Calculated properties

Calculations on SrSb2O4 [C2/m] with the RPA on parting layers (on PBEsol's orbitals, with r2SCAN+rVV10's spacing and relaxation) yield an ACFDT-RPA exfoliation energy E_exf of 11.7 meV/Å^2.